Simulation summary

LiYZnPo3 (Cmc21) by r2SCAN+rVV10 -> calculated energy gap 1.09 eV
InTl2NaF6 (Fm-3m) by PBE0 -> calculated energy gap 6.30 eV